crystal & symmetry & theory & unit-cell volume [Å³] & number of formula units Z \\
\hline
tetragonal VFe3Pt12 & P4/mmm, tetragonal & DFT-r2SCAN & 234.9 & 1 \\